Computed values

a film of Pmn21 AgCd2GaS4 (100) on P3121 BiPO4 (10-10) was studied in r2SCAN+rVV10, where its shortest nearest-neighbour distance across the interface equals 1.90 Å.
Within r2SCAN+rVV10, Pm-3m FeCo(110) on I23 Bi12SiO20(110) is found to have a shortest nearest-neighbour distance across the interface of 1.87 Å and an interface dipole of 0.64 eV.
a film of P6/mmm TaB2 (10-12) on Fm-3m CaS (100) was studied in r2SCAN+rVV10, where its shortest nearest-neighbour distance across the interface equals 2.55 Å and its interface dipole equals 1.50 eV.
Within r2SCAN+rVV10, a film of Pnma TiSi (210) on P-3m1 BaMg2Bi2 (10-11) is found to have a shortest nearest-neighbour distance across the interface of 2.63 Å and an interface dipole of 0.984 eV.
a film of Fm-3m Pb (100) on Pm-3m CsHgF3 (100) was studied in r2SCAN+rVV10, where its shortest nearest-neighbour distance across the interface equals 2.17 Å and its interface dipole equals -0.87 eV.
a film of Pm-3m Ba3SnO (110) on Fd-3m MgAl2O4 (110) was studied in r2SCAN+rVV10, where its shortest nearest-neighbour distance across the interface equals 2.51 Å and its interface dipole equals -0.860 eV.
Pm-3m YMg(100) on I-4 ZnGa2S4(100) was studied in r2SCAN+rVV10, where its shortest nearest-neighbour distance across the interface equals 2.57 Å and its interface dipole equals -2.29 eV.
Within r2SCAN+rVV10, a film of Pmmn Cu3Sn (001) on R-3c TeO3 (11-20) is found to have a shortest nearest-neighbour distance across the interface of 1.94 Å and an interface dipole of -2.12 eV.